compound, symmetry, functional, result
NaCl-type CsF, -, "PET-OMat (a learned potential that was trained on PBE), at its own relaxed structure and not DFT's", unit cell volume (8 atoms) 228.9 Å³
orthorhombic In4Al2B2Sb7As, Imm2, DFT-r2SCAN, unit cell volume (Z = 2) 910.9 Å³
orthorhombic SrNi2O3, Cmmm, PET-OMat-S (machine-learned potential), unit cell volume (Z = 2) 160.7 Å³
BaSi(PO4)2, C2/m, DFT-r2SCAN, unit cell volume 300.0 Å³; number of atoms in the cell 24
tetragonal Ti6CoPt, I4/mmm, PET-OMat-S (machine-learned potential), unit cell volume 252.2 Å³; number of formula units Z 2
monoclinic Hf3ZrCl8, Cm, DFT (LDA), unit cell volume 474.1 Å³; number of formula units Z 2; volume per atom 19.76 Å³
Co2Pt, Pnma, MACE-MPA-0 (machine-learned potential), unit cell volume 152.7 Å³; number of formula units Z 4
tetragonal Co2NiAl3, P4/mmm, DFT-r2SCAN, unit cell volume 68.54 Å³; number of atoms in the cell 6; volume per atom 11.42 Å³
GaAl3P4, Pmm2, DFT-PBEsol, unit cell volume (8 atoms) 156.6 Å³
wurtzite AlSb, -, DFT-PBE, unit cell volume 121.6 Å³; number of atoms in the cell 4; volume per atom 30.41 Å³
RuI2F4, P-1, r2SCAN+rVV10, unit cell volume (7 atoms) 137.3 Å³
orthorhombic PbTiO3, Imma, DFT-HSE06, unit cell volume (Z = 4) 261.4 Å³; volume per atom 13.07 Å³
cubic V3Si, -, MACE-MPA-0 (machine-learned potential), unit cell volume (Z = 2) 101.5 Å³
rhombohedral TiHfCN, R-3m, PET-OMAD-S (machine-learned potential), "unit cell volume (hexagonal axes, Z = 6) 257.9 Å³"
Pd8Zn2S, Immm, DFT-r2SCAN, unit cell volume (22 atoms) 326.7 Å³
orthorhombic AgPaO3, Pnma, DFT-r2SCAN, unit cell volume (Z = 4) 294.2 Å³
rhombohedral NbRu3, R-3m, SevenNet-0 (machine-learned potential), "unit cell volume (hexagonal axes, 12 atoms) 179.1 Å³"
trigonal WSi3C4, P3m1, SevenNet-0 (machine-learned potential), unit cell volume (16 atoms) 175.6 Å³
WZ GaAs, -, Tersoff (force field), unit cell volume 90.31 Å³; number of atoms in the cell 4
hexagonal SrAuAs, P-6m2, DFT (LDA), unit cell volume (3 atoms) 70.64 Å³
orthorhombic TbWB4, Pbam, DFT-r2SCAN, unit cell volume (Z = 4) 255.4 Å³
BaPb3O4, I4mm, DFT-PBEsol, unit cell volume (16 atoms) 327.0 Å³; volume per atom 20.44 Å³
rock-salt KCl, Fm-3m, SevenNet-0 (machine-learned potential), unit cell volume (Z = 4) 258.6 Å³; volume per atom 32.33 Å³
CuPt-type InGaAs2, -, DFT-PBEsol, "unit cell volume (hexagonal axes, 12 atoms) 305.6 Å³"